monoclinic La3B2N3 (space group P2/m) by r2SCAN -> frequency of the highest optical mode at q = 0 neglecting LO–TO splitting 1237 cm^-1, lowest optical phonon frequency 95 cm^-1, RMS phonon frequency 438 cm^-1
tetragonal Cs2Rb2PtH4 (space group I4/mmm) by r2SCAN+rVV10 -> frequency of the highest optical mode at q = 0 neglecting LO–TO splitting 1949 cm^-1, position of the strongest IR band 365 cm^-1, fraction of the total IR intensity in the strongest line 45 %, integrated molar absorption coefficient of the strongest IR line 3953 km/mol per formula unit, total IR intensity per unit volume 36.99 km/mol per Å³
AgBiSeBr2 (space group Cmcm) by r2SCAN+D4 -> frequency of the highest optical mode at q = 0 neglecting LO–TO splitting 218 cm^-1
rhombohedral ScAlBr6 (space group R3) by r2SCAN+rVV10 -> frequency of the highest optical mode at q = 0 neglecting LO–TO splitting 333 cm^-1, dominant Raman peak position (120–400 cm⁻¹ window) 174 cm^-1, scattering efficiency S of the strongest band at Raman shifts from 120 to 400 cm⁻¹ 286.4 10⁻⁹ per cm and steradian, differential Raman cross-section per unit volume summed over all non-LO lines between 120 and 400 cm⁻¹ 483.9 10⁻⁹ per cm and steradian, fraction of the full spectrum's integrated Raman intensity due to the strongest line from 120 to 400 cm⁻¹ 45 %